{"formula": "RbMo3Se3", "sg": "P63/m", "case": "n-type carriers", "xc": "r2SCAN+SOC", "remark": "The undoped crystal's own electrons and holes change the coefficient by 10 μV/K or more up to 10²⁰ per cm³ at 300 K, up to 10²⁰ at 600 K and up to 10²¹ at 900 K, and the second set's often at heavier doping and lower temperature too. Those values hang on the gap, and on giving electrons and holes the same relaxation time. r2SCAN can close a real gap. HSE06 gives these bands no gap", "max. power factor/τ (T = 600 K) [×10¹⁰ W/(m K² s)]": 0.98, "max. power factor/τ (T = 900 K) [×10¹⁰ W/(m K² s)]": 1.5}
{"formula": "Ba2Si5N8", "sg": "Pmn21", "case": "hole transport", "xc": "HSE06+SOC", "max. power factor/τ (T = 300 K) [×10¹⁰ W/(m K² s)]": 16, "max. power factor/τ (T = 600 K) [×10¹⁰ W/(m K² s)]": 24, "max. power factor/τ (T = 900 K) [×10¹⁰ W/(m K² s)]": 27}
{"formula": "α-gold monoselenide", "case": "n-type carriers", "xc": "r2SCAN+SOC", "remark": "The undoped crystal's own electrons and holes change the coefficient by 10 μV/K or more up to 10²⁰ per cm³ at 300 K, up to 10²¹ at 600 K and up to 10²¹ at 900 K, and the second set's often at heavier doping and lower temperature too. Those values hang on the overlap, and on giving electrons and holes the same relaxation time. r2SCAN can close a real gap. HSE06 gives these bands no gap", "max. power factor/τ (T = 300 K) [×10¹⁰ W/(m K² s)]": 2.6, "max. power factor/τ (T = 600 K) [×10¹⁰ W/(m K² s)]": 8.2, "max. power factor/τ (T = 900 K) [×10¹⁰ W/(m K² s)]": 15}
{"formula": "SrO2 (strontium dioxide)", "sg": "I4/mmm", "case": "n-type carriers", "xc": "r2SCAN+SOC", "maximum power factor per unit relaxation time (PF/τ) for Seebeck magnitudes ≥ 100 μV/K at 300 K [×10¹⁰ W/(m K² s)]": 4.4}
{"formula": "AgCuAl2Te4", "sg": "I-42m", "case": "hole transport", "xc": "r2SCAN+SOC", "remark": "The undoped crystal's own electrons and holes change the coefficient by 10 μV/K or more up to 10¹⁸ per cm³ at 900 K, and the second set's often at heavier doping and lower temperature too. Those values hang on the gap, and on giving electrons and holes the same relaxation time. r2SCAN usually makes a gap too narrow. HSE06 gives these bands a gap of 1.30 eV", "maximum power factor per unit relaxation time (PF/τ) for Seebeck magnitudes ≥ 100 μV/K at 300 K [×10¹⁰ W/(m K² s)]": 5.8, "maximum power factor per unit relaxation time (PF/τ) for Seebeck magnitudes ≥ 100 μV/K at 600 K [×10¹⁰ W/(m K² s)]": 24}
{"formula": "epsilon-vanadium oxyphosphate", "sg": "Cc", "case": "hole transport", "xc": "r2SCAN+SOC", "max. power factor/τ (T = 300 K) [×10¹⁰ W/(m K² s)]": 18, "max. power factor/τ (T = 600 K) [×10¹⁰ W/(m K² s)]": 25, "max. power factor/τ (T = 900 K) [×10¹⁰ W/(m K² s)]": 26}
{"formula": "LaScGe2O7", "sg": "C2", "case": "hole transport", "xc": "HSE06+SOC", "max. power factor/τ (T = 300 K) [×10¹⁰ W/(m K² s)]": 15, "max. power factor/τ (T = 600 K) [×10¹⁰ W/(m K² s)]": 22, "max. power factor/τ (T = 900 K) [×10¹⁰ W/(m K² s)]": 22}
{"formula": "Ag2BeSnSe4", "sg": "I-4", "case": "hole transport", "xc": "HSE06+SOC", "max. power factor/τ (T = 300 K) [×10¹⁰ W/(m K² s)]": 14, "max. power factor/τ (T = 600 K) [×10¹⁰ W/(m K² s)]": 35, "max. power factor/τ (T = 900 K) [×10¹⁰ W/(m K² s)]": 51}